DFT results

| Formula | Space group | Functional | Remark | Result |
|---|---|---|---|---|
| Hf2Pd2InBi | I-42d, no. 122 | HSE06 with spin–orbit coupling | - | intrinsic Seebeck coefficient at 300 K -194 μV K⁻¹; intrinsic Seebeck coefficient at 600 K -87 μV K⁻¹; intrinsic Seebeck coefficient at 900 K -59 μV K⁻¹ |
| Bi2Te2S | P2_1/m, no. 11 | r2SCAN with spin–orbit coupling | The undoped crystal's own electrons and holes change the coefficient by 10 μV/K or more up to 10¹⁹ per cm³ at 300 K, up to 10²⁰ at 600 K and up to 10²¹ at 900 K, and the second set's often at heavier doping and lower temperature too. Those values, of which some even have their sign reversed, hang on the gap, and on giving electrons and holes the same relaxation time. r2SCAN usually makes a gap too narrow. HSE06 gives these bands a gap of 0.18 eV | Seebeck coeff. (intrinsic, 3rd most conductive direction, 300 K) 5 μV K⁻¹; Seebeck coeff. (intrinsic, 3rd most conductive direction, 600 K) 13 μV K⁻¹; Seebeck coeff. (intrinsic, 3rd most conductive direction, 900 K) 44 μV K⁻¹ |
| HfAs2 | Pnma, no. 62 | r2SCAN with spin–orbit coupling | The undoped crystal's own electrons and holes change the coefficient by 10 μV/K or more up to 10²⁰ per cm³ at 300 K, up to 10²⁰ at 600 K and up to 10²¹ at 900 K, and the second set's often at heavier doping and lower temperature too. Those values, of which some even have their sign reversed, hang on the overlap, and on giving electrons and holes the same relaxation time. r2SCAN can close a real gap | Seebeck tensor component Saa at 300 K without doping -40 μV K⁻¹; Seebeck tensor component Saa at 600 K without doping -54 μV K⁻¹; Seebeck tensor component Saa at 900 K without doping -58 μV K⁻¹; thermoelectric power of the undoped crystal parallel to the b axis at 300 K 15 μV K⁻¹; thermoelectric power of the undoped crystal parallel to the b axis at 600 K 27 μV K⁻¹; thermoelectric power of the undoped crystal parallel to the b axis at 900 K 31 μV K⁻¹ |
| Sr3Co(CN)3 | P6_3/m, no. 176 | HSE06 with spin–orbit coupling | - | Seebeck tensor component Saa at 900 K without doping -678 μV K⁻¹; intrinsic Scc(900 K) -571 μV K⁻¹ |
| Ag6TeO6 | R-3, no. 148 | r2SCAN with spin–orbit coupling | The undoped crystal's own electrons and holes change the coefficient by 10 μV/K or more up to 10¹⁹ per cm³ at 600 K and up to 10²⁰ at 900 K, and the second set's often at heavier doping and lower temperature too. Those values, of which some even have their sign reversed, hang on the gap, and on giving electrons and holes the same relaxation time. r2SCAN usually makes a gap too narrow. HSE06 gives these bands a gap of 1.20 eV | intrinsic Seebeck coefficient at 300 K -316 μV K⁻¹; intrinsic Seebeck coefficient at 600 K -190 μV K⁻¹; intrinsic Seebeck coefficient at 900 K -157 μV K⁻¹ |
| ordered In0.5Ga2.5As2 | R3m, no. 160 | r2SCAN with spin–orbit coupling | The undoped crystal's own electrons and holes change the coefficient by 10 μV/K or more up to 10²⁰ per cm³ at 300 K, up to 10²⁰ at 600 K and up to 10²⁰ at 900 K, and the second set's often at heavier doping and lower temperature too. Those values, of which some even have their sign reversed, hang on the overlap, and on giving electrons and holes the same relaxation time. r2SCAN can close a real gap. HSE06 gives these bands no gap | Seebeck tensor component Saa at 300 K without doping -4 μV K⁻¹; Seebeck tensor component Saa at 600 K without doping -7 μV K⁻¹; Seebeck tensor component Saa at 900 K without doping -11 μV K⁻¹; intrinsic Scc(300 K) 30 μV K⁻¹; intrinsic Scc(600 K) 101 μV K⁻¹; intrinsic Scc(900 K) 153 μV K⁻¹ |
| ErB2C2 | P4/mbm, no. 127 | HSE06 | - | intrinsic Seebeck coefficient at 300 K -5 μV K⁻¹; intrinsic Seebeck coefficient at 600 K -9 μV K⁻¹; intrinsic Seebeck coefficient at 900 K -12 μV K⁻¹ |
| Hg2ZnO3 | Cmc2_1, no. 36 | r2SCAN with spin–orbit coupling | The undoped crystal's own electrons and holes change the coefficient by 10 μV/K or more up to 10²⁰ per cm³ at 300 K, up to 10²⁰ at 600 K and up to 10²¹ at 900 K, and the second set's often at heavier doping and lower temperature too. Those values, of which some even have their sign reversed, hang on the gap, and on giving electrons and holes the same relaxation time. r2SCAN usually makes a gap too narrow. HSE06 gives these bands a gap of 0.08 eV | Seebeck tensor component Saa at 300 K without doping -56 μV K⁻¹; Seebeck tensor component Saa at 600 K without doping -48 μV K⁻¹; Seebeck tensor component Saa at 900 K without doping -39 μV K⁻¹; thermoelectric power of the undoped crystal parallel to the b axis at 300 K -69 μV K⁻¹; thermoelectric power of the undoped crystal parallel to the b axis at 600 K -60 μV K⁻¹; thermoelectric power of the undoped crystal parallel to the b axis at 900 K -51 μV K⁻¹ |
| SrNbO2N | Ima2 | HSE06 with spin–orbit coupling | - | Seebeck tensor component Saa at 900 K without doping -61 μV K⁻¹; thermoelectric power of the undoped crystal parallel to the b axis at 900 K -563 μV K⁻¹; intrinsic Scc(900 K) -691 μV K⁻¹ |
| Cu2MgGeTe4 | I-42m, no. 121 | r2SCAN with spin–orbit coupling | The undoped crystal's own electrons and holes change the coefficient by 10 μV/K or more up to 10¹⁸ per cm³ at 300 K, up to 10¹⁹ at 600 K and up to 10²⁰ at 900 K, and the second set's often at heavier doping and lower temperature too. Those values hang on the gap, and on giving electrons and holes the same relaxation time. r2SCAN usually makes a gap too narrow. HSE06 gives these bands a gap of 0.71 eV | Seebeck tensor component Saa at 300 K without doping -109 μV K⁻¹; Seebeck tensor component Saa at 600 K without doping -63 μV K⁻¹; Seebeck tensor component Saa at 900 K without doping -29 μV K⁻¹; intrinsic Scc(300 K) 31 μV K⁻¹; intrinsic Scc(600 K) 58 μV K⁻¹; intrinsic Scc(900 K) 100 μV K⁻¹ |
| LaInSe2 | Amm2, no. 38 | r2SCAN with spin–orbit coupling | The undoped crystal's own electrons and holes change the coefficient by 10 μV/K or more up to 10¹⁸ per cm³ at 300 K, up to 10¹⁹ at 600 K and up to 10²⁰ at 900 K, and the second set's often at heavier doping and lower temperature too. Those values hang on the gap, and on giving electrons and holes the same relaxation time. r2SCAN usually makes a gap too narrow. HSE06 gives these bands a gap of 0.32 eV | intrinsic Scc(300 K) 241 μV K⁻¹; intrinsic Scc(600 K) 218 μV K⁻¹; intrinsic Scc(900 K) 203 μV K⁻¹ |
| InS | I4/mmm, no. 139 | r2SCAN with spin–orbit coupling | The undoped crystal's own electrons and holes change the coefficient by 10 μV/K or more up to 10¹⁹ per cm³ at 600 K and up to 10²⁰ at 900 K, and the second set's often at heavier doping and lower temperature too. Those values, of which some even have their sign reversed, hang on the gap, and on giving electrons and holes the same relaxation time. r2SCAN usually makes a gap too narrow. HSE06 gives these bands a gap of 0.63 eV | Seebeck tensor component Saa at 300 K without doping 432 μV K⁻¹; Seebeck tensor component Saa at 600 K without doping 242 μV K⁻¹; Seebeck tensor component Saa at 900 K without doping 164 μV K⁻¹; intrinsic Scc(300 K) -435 μV K⁻¹; intrinsic Scc(600 K) -286 μV K⁻¹; intrinsic Scc(900 K) -235 μV K⁻¹ |
| Sr2Mg2As3 | C2/m, no. 12 | HSE06 with spin–orbit coupling | - | undoped Seebeck coefficient along the best-conducting direction at 600 K 234 μV K⁻¹; undoped Seebeck coefficient along the best-conducting direction at 900 K 199 μV K⁻¹; intrinsic thermopower along the second most conductive direction at 600 K -546 μV K⁻¹; intrinsic thermopower along the second most conductive direction at 900 K -358 μV K⁻¹; Seebeck coeff. (intrinsic, 3rd most conductive direction, 600 K) 76 μV K⁻¹ |
| TaSe3 | P2_1/m, no. 11 | HSE06 with spin–orbit coupling | - | undoped Seebeck coefficient along the best-conducting direction at 300 K 64 μV K⁻¹; undoped Seebeck coefficient along the best-conducting direction at 600 K 19 μV K⁻¹; undoped Seebeck coefficient along the best-conducting direction at 900 K -7 μV K⁻¹; intrinsic thermopower along the second most conductive direction at 300 K -61 μV K⁻¹; intrinsic thermopower along the second most conductive direction at 600 K -51 μV K⁻¹; intrinsic thermopower along the second most conductive direction at 900 K -36 μV K⁻¹ |
| orthorhombic Ga2Se3 | Imm2 | HSE06 with spin–orbit coupling | - | intrinsic Seebeck coefficient at 900 K -554 μV K⁻¹ |
| AgCoS2 | R-3m, no. 166 | r2SCAN with spin–orbit coupling | The undoped crystal's own electrons and holes change the coefficient by 10 μV/K or more up to 10¹⁹ per cm³ at 600 K and up to 10²⁰ at 900 K, and the second set's often at heavier doping and lower temperature too. Those values, of which some even have their sign reversed, hang on the gap, and on giving electrons and holes the same relaxation time. r2SCAN usually makes a gap too narrow. HSE06 gives these bands a gap of 1.23 eV | intrinsic Seebeck coefficient at 300 K -694 μV K⁻¹; intrinsic Seebeck coefficient at 600 K -402 μV K⁻¹; intrinsic Seebeck coefficient at 900 K -310 μV K⁻¹ |
| Sr3Ga2P4 | Pnnm, no. 58 | r2SCAN with spin–orbit coupling | The undoped crystal's own electrons and holes change the coefficient by 10 μV/K or more up to 10¹⁹ per cm³ at 900 K, and the second set's often at heavier doping and lower temperature too. Those values hang on the gap, and on giving electrons and holes the same relaxation time. r2SCAN usually makes a gap too narrow. HSE06 gives these bands a gap of 1.20 eV | intrinsic Seebeck coefficient at 600 K -159 μV K⁻¹; intrinsic Seebeck coefficient at 900 K -152 μV K⁻¹ |
| ordered Cd0.5Zn0.5Se | I-42d, no. 122 | r2SCAN with spin–orbit coupling | - | Seebeck tensor component Saa at 900 K without doping -523 μV K⁻¹; intrinsic Scc(900 K) -517 μV K⁻¹ |
| ZnIn2Se2S2 | P1 | r2SCAN with spin–orbit coupling | - | undoped Seebeck coefficient along the best-conducting direction at 900 K -433 μV K⁻¹; intrinsic thermopower along the second most conductive direction at 900 K -678 μV K⁻¹; Seebeck coeff. (intrinsic, 3rd most conductive direction, 900 K) -744 μV K⁻¹ |
| Cu2CdGeTe3S | Cm, no. 8 | r2SCAN with spin–orbit coupling | The undoped crystal's own electrons and holes change the coefficient by 10 μV/K or more up to 10¹⁸ per cm³ at 300 K, up to 10¹⁹ at 600 K and up to 10²⁰ at 900 K, and the second set's often at heavier doping and lower temperature too. Those values, of which some even have their sign reversed, hang on the gap, and on giving electrons and holes the same relaxation time. r2SCAN usually makes a gap too narrow. HSE06 gives these bands a gap of 0.66 eV | Seebeck coeff. (intrinsic, 3rd most conductive direction, 300 K) -199 μV K⁻¹; Seebeck coeff. (intrinsic, 3rd most conductive direction, 600 K) -149 μV K⁻¹; Seebeck coeff. (intrinsic, 3rd most conductive direction, 900 K) -112 μV K⁻¹ |
| Cu2In2Se3S | C2, no. 5 | r2SCAN with spin–orbit coupling | The undoped crystal's own electrons and holes change the coefficient by 10 μV/K or more up to 10¹⁸ per cm³ at 300 K, up to 10¹⁹ at 600 K and up to 10²⁰ at 900 K, and the second set's often at heavier doping and lower temperature too. Those values, of which some even have their sign reversed, hang on the gap, and on giving electrons and holes the same relaxation time. r2SCAN usually makes a gap too narrow. HSE06 gives these bands a gap of 0.85 eV | Seebeck coeff. (intrinsic, 3rd most conductive direction, 300 K) -177 μV K⁻¹; Seebeck coeff. (intrinsic, 3rd most conductive direction, 600 K) -93 μV K⁻¹; Seebeck coeff. (intrinsic, 3rd most conductive direction, 900 K) -67 μV K⁻¹ |
| In3SbS6 | P21/m | r2SCAN with spin–orbit coupling | - | undoped Seebeck coefficient along the best-conducting direction at 900 K -672 μV K⁻¹; Seebeck coeff. (intrinsic, 3rd most conductive direction, 900 K) -669 μV K⁻¹ |
| Ge | P4_32_12, no. 96 | r2SCAN with spin–orbit coupling | The undoped crystal's own electrons and holes change the coefficient by 10 μV/K or more up to 10¹⁸ per cm³ at 600 K and up to 10¹⁹ at 900 K, and the second set's often at heavier doping and lower temperature too. Those values hang on the gap, and on giving electrons and holes the same relaxation time. r2SCAN usually makes a gap too narrow. HSE06 gives these bands a gap of 0.93 eV | Seebeck tensor component Saa at 600 K without doping -226 μV K⁻¹; Seebeck tensor component Saa at 900 K without doping -186 μV K⁻¹; intrinsic Scc(600 K) -357 μV K⁻¹; intrinsic Scc(900 K) -216 μV K⁻¹ |
| LaIrGe3 | I4mm | HSE06 with spin–orbit coupling | - | Seebeck tensor component Saa at 300 K without doping -1 μV K⁻¹; Seebeck tensor component Saa at 600 K without doping -2 μV K⁻¹; Seebeck tensor component Saa at 900 K without doping -4 μV K⁻¹; intrinsic Scc(300 K) 4 μV K⁻¹; intrinsic Scc(600 K) 8 μV K⁻¹; intrinsic Scc(900 K) 12 μV K⁻¹ |